Calculated properties

[derived from the RPA on formation and cohesion (on r2SCAN's orbitals)] Mg4Nb2O9 [P-3c1]: RPA-calculated energy of formation per atom of oxygen = -4.97 eV